[r2SCAN meta-GGA] TiNbSiC (P6_3mc, #186): theoretical density = 5.636 g/cm^3, average nearest-neighbor distance = 2.277 Å, cell length a = 3.090 Å, c-axis lattice parameter = 12.89 Å, average of the 12 shortest interatomic distances from the Si site = 2.887 Å
[r2SCAN meta-GGA] Sc2NbZn6 (P6/mmm, #191): L* = 75, redness (a*) = 1, color parameter b* = -1, chroma C* = 1